Simulation summary

Compound; Symmetry; Case; Method; Remark; Result
ScPdAu4; C2/m; -; r²SCAN; -; "V_zz(Sc) 1.30 ×10²¹ V/m²; Sc-site field-gradient asymmetry parameter 0.37; magnitude of the Sc quadrupole coupling constant 6.92 MHz; highest Sc NQR frequency 1.46 MHz; V_zz(Pd) 14.2 ×10²¹ V/m²; Pd-site field-gradient asymmetry parameter 0.03"
yavapaiite-type BaHf(PO4)2; -; native barium interstitial (Ba_i), Δμ at the growth limit of lowest defect ΔH_f; r2SCAN with HSE06 band edges; further charges may be stable; formation energy E_f of the defect with charge +2 for a Fermi level at the top of the valence band -5.58 eV
monoclinic Ga2AlB3N2P4; Cm; biaxially strained by +1.5% in the (001) plane, cell otherwise fixed; GGA-PBEsol; -; lowest ω_opt(Γ) (< 0 if imaginary) 88.40 cm⁻¹
tetragonal Nb2VO6; P42/mnm; -; r²SCAN; -; "nearest-neighbour Nb–O distance 1.98 Å; nearest-neighbour V–O distance 2.07 Å"
MnV2Se4; C2/m; at 300 K; r²SCAN; -; "median phonon mean free path for heat conduction 20 nm; median speed of heat-carrying phonons 2.4 km/s; thermal-conductivity-weighted median phonon lifetime 8.3 ps"
rhombohedral AlGaSe2Te; R3m; under an applied pressure of 8 GPa; r2SCAN+D3(BJ); -; electronic density of states near the Fermi level (within about 0.2 eV) 0.201 states/eV per atom
orthorhombic NbPd7; Cmmm; (021) slab; r²SCAN; -; WF 4.9 eV
monoclinic C12H2F8N2; P21/c; -; r2SCAN+rVV10; -; "nearest-neighbour C–H distance 1.08 Å; minimum N–N interatomic distance 1.27 Å; nearest-neighbour C–F distance 1.33 Å; nearest-neighbour C–N distance 1.39 Å"